Task: estimate the DFT code (r²SCAN) result for Nb-doped WS₂ (10^19.6 cm⁻³) grown at 600 °C with an anion share of 0.6 (remark: in holes, at the solubility limit).
Answer: log10 of the doping limit per cm³ 20.33

Q: What does VASP (PBEsol with hybrid band edges) give for CuScO₂ (dopant: Ca, doping density: 10^20.4/cm³, growth: 950 °C at anion share 0.6 and Cu share 1) (remark: in holes, at the solubility limit)?
A: The log10 of the doping limit per cm³ is 18.39.

Q: What does HSE (33% exact exchange) defect energies in mass action give for Be-doped GaSb (10^18.85 cm⁻³) grown at 550 °C with an anion share of 0.5 (remark: in holes, at the solubility limit)?
A: The log10 of the doping limit per cm³ is 19.61.

Q: What does our DFT code (r²SCAN) give for As-doped WSe₂ (10^17.5 cm⁻³) grown at 1100 °C with an anion share of 0.12 (remark: in holes, at the solubility limit)?
A: The log10 of the doping limit per cm³ is 20.21.

Task: estimate the HSE (33% exact exchange) defect energies in mass action result for beryllium-doped GaAs containing 40 mol% AlAs, with a dopant concentration of 10^19 cm⁻³, grown at 900 °C and anion share 0.7 (remark: in holes, at the solubility limit).
Answer: log10 of the doping limit per cm³ 19.64

Q: What does our DFT code (r²SCAN) give for germanium alloyed with 10% silicon and grown at 800 °C with 10^20.07 gallium atoms per cubic centimeter (remark: in holes, at the solubility limit)?
A: The log10 of the doping limit per cm³ is 20.86.

Q: What does HSE (25% exact exchange in Si, 33% in Ge) defect energies in mass action give for germanium alloyed with 37% silicon and grown at 800 °C with 10^19.95 gallium atoms per cubic centimeter (remark: in holes, at the solubility limit)?
A: The log10 of the doping limit per cm³ is 20.31.

Q: What does our DFT code (r²SCAN) give for As-doped MoSe₂ (10^17.5 cm⁻³) grown at 1025 °C with an anion share of 0.7 (remark: in holes, at the solubility limit)?
A: The log10 of the doping limit per cm³ is 18.56.

Task: estimate the VASP (PBEsol) result for Li-doped ZnTe (10^17.65 cm⁻³) grown at 680 °C with an anion share of 1 (remark: in holes, at the solubility limit).
Answer: log10 of the doping limit per cm³ 20.14

Q: What does our DFT code (r²SCAN) give for GaAs, doped with 10^18.5 cm⁻³ Zn, grown at 900 °C with anion share 0.5 (remark: in holes, at the solubility limit)?
A: The log10 of the doping limit per cm³ is 20.67.

Task: estimate the VASP (PBEsol) result for CuInSe2 with 30% CuGaSe2, doped with 10^17 cm⁻³ Zn, grown at 350 °C with anion share 1 and copper share 1 (remark: in holes, at the solubility limit).
Answer: log10 of the doping limit per cm³ 20.73

Task: estimate the VASP (PBEsol) result for SnO, doped with 10^16.3 cm⁻³ Na, grown at 300 °C with anion share 1 (remark: in holes, at the solubility limit).
Answer: log10 of the doping limit per cm³ 19.35

Q: What does VASP (PBEsol with hybrid band edges) give for GaSb with 12% AlSb, doped with 10^19.8 cm⁻³ Zn, grown at 700 °C with anion share 1 (remark: in holes, at the solubility limit)?
A: The log10 of the doping limit per cm³ is 20.44.

Q: What does VASP (PBEsol) give for Li-doped ZnSe (10^19 cm⁻³) grown at 1000 °C with an anion share of 1 (remark: in holes, at the solubility limit)?
A: The log10 of the doping limit per cm³ is 20.18.

Q: What does VASP (PBEsol) give for Zn-doped GaSb (10^18.16 cm⁻³) grown at 400 °C with an anion share of 0.62 (remark: in holes, at the solubility limit)?
A: The log10 of the doping limit per cm³ is 20.52.

Task: estimate the VASP (PBEsol with hybrid band edges) result for Be-doped BAs (10^18.55 cm⁻³) grown at 900 °C with an anion share of 1 (remark: in holes, at the solubility limit).
Answer: log10 of the doping limit per cm³ 19.22